Calculated properties

Q: What does G0W0 with spin-orbit coupling give for AlZn2AsSe2 (space group C222)?
A: The calculated bandgap energy is 2.52 eV.

Task: estimate the PBEsol+D3 result for ZnSrGe2O6 (space group R-3).
Answer: ΔHf -2.15 eV/atom

Task: estimate the DFT-r2SCAN result for Au2KO4 (space group I41/a).
Answer: √⟨u_c²⟩ of K at 298 K 0.122 Å, rms thermal displacement of K atoms normal to the c axis at 298 K 0.129 Å, √⟨u_c²⟩ of Au at 298 K 0.067 Å, rms thermal displacement of Au atoms normal to the c axis at 298 K 0.093 Å, √⟨u_c²⟩ of O at 298 K 0.088 Å and rms thermal displacement of O atoms normal to the c axis at 298 K 0.118 Å

Q: What does DFT-r2SCAN give for In5MoZr6 (space group P2/m)?
A: The ⟨q_Bader⟩(Zr) is 0.97 e, the ⟨q_Bader⟩(Mo) is -1.11 e and the ⟨q_Bader⟩(In) is -0.94 e.

Q: What does vdW-DF2 give for AlZnMg6 (space group Amm2)?
A: The DOS within ~0.4 eV of EF is 0.395 states/eV per atom.

Task: estimate the r2SCAN with HSE06 band edges result for RuGa on α-Ga2O3(11-20) (remark: this method failed its lab check).
Answer: Schottky barrier height for electrons 0.55 eV and Schottky barrier height for holes 4.07 eV

Q: What does DFT-r2SCAN give for Cs3AsF7 (space group P4/mbm)?
A: The E(VB) − E(VB−1) in the spin channel of the valence-band maximum is 2.00 eV.

Experimentally, PtSi on Si has a Schottky barrier for electrons of 880 meV (n-type Si) and a Schottky barrier for holes of 0.24 eV.
Task: estimate the r2SCAN with HSE06 band edges result for PtSi on Si(110).
Answer: Schottky barrier height for electrons 0.709 eV and Schottky barrier height for holes 0.410 eV

Q: What does r2SCAN+rVV10 give for BaSrAuAs (space group F-43m) (at 300 K)?
A: The percentage ratio of third-order to harmonic forces under classical thermal sampling is 23, the 100 × τ_4ph⁻¹/τ_total⁻¹ for heat-carrying modes is 12 and the wave-like tunneling share of κL in percent is 12.

Q: What does r2SCAN+SOC give for holes in CdCN3H6I3 (space group Cc)?
A: The max. power factor/τ (T = 300 K) is 7.4 ×10¹⁰ W/(m K² s), the max. power factor/τ (T = 600 K) is 11 ×10¹⁰ W/(m K² s) and the max. power factor/τ (T = 900 K) is 11 ×10¹⁰ W/(m K² s).

Q: What does DFT-r2SCAN give for CaGeAs (space group P4/nmm)?
A: The Ca 3d projected DOS at the Fermi level (states/eV per Ca atom) is 0.11, the Ge 4s projected DOS at the Fermi level (states/eV per Ge atom) is 0.044, the Ge 4p projected DOS at the Fermi level (states/eV per Ge atom) is 0.32, the As 4s projected DOS at the Fermi level (states/eV per As atom) is 0.003 and the As 4p projected DOS at the Fermi level (states/eV per As atom) is 0.28.

Task: estimate the DFT-r2SCAN result for CoScSi2 (space group Pnma).
Answer: resistivity–mean free path product along the worst axis 116 ×10⁻¹⁶ Ω m²

Q: What does DFT-HSE06 give for AgCa2LiCl6 (space group R3) (P = 2 GPa)?
A: The calculated minimum vertical band gap is 5.404 eV and the median ħω of optical transitions is 10.94 eV.

Q: What does DFT-r2SCAN give for Mo6AlNiMg3N12 (space group P312)?
A: The volume is 9.8 Å³/atom.

Task: estimate the DFT-r2SCAN result for Gd3BiRh4O14 (space group R-3m).
Answer: D(EF) with spin-orbit interaction 0.20 per eV per atom

Q: What does r2SCAN+rVV10 give for Pnma La2TiO5(001) on F-43m ScPtSb(110)?
A: The separation work is 1.42 J/m², the minimum distance across the interface d_min is 1.97 Å and the interface dipole potential is -1.87 eV.